Computed values

Compound; Symmetry; Method; Result
Rb₂UCl₄F₂; C2/m; r2SCAN+U; "⟨V_Bader⟩(Rb) 28.5 Å³; ⟨V_Bader⟩(U) 18.6 Å³; ⟨V_Bader⟩(Cl) 33.9 Å³; ⟨V_Bader⟩(F) 18.3 Å³"
Ga2B3P5; Imm2; PET-OMAD-S (machine-learned potential); bulk modulus B_0 121 GPa